1. Fe13Ir3 [Amm2]: DFT-r2SCAN plasma energy ħω_p 4.05 eV, rms band velocity at the Fermi level 4.38 ×10⁵ m/s, resistivity–mean free path product (ρλ) 15.3 ×10⁻¹⁶ Ω m², lowest plasma frequency ω_p 3.95 eV, ħω_p (max) 4.16 eV, ρλ along the most favorable axis 14.6 ×10⁻¹⁶ Ω m²
2. FeCo [Imma]: r2SCAN with spin–orbit coupling m_orb(Co) for M ∥ a 0.065 μB, μ_orb of Co (spins ∥ b) 0.064 μB